AFQMC on cohesion (with the RPA's size correction) run on ZnYPO (R-3m, #166) finished: AFQMC atomization energy per atom = 5.01 eV/atom, fraction of the cohesive energy due to electron correlation = 34 %
AFQMC on cohesion (with the RPA's size correction) run on ZrPbO4 (P2/c, #13) finished: AFQMC atomization energy per atom = 5.81 eV/atom, fraction of the cohesive energy due to electron correlation = 41 %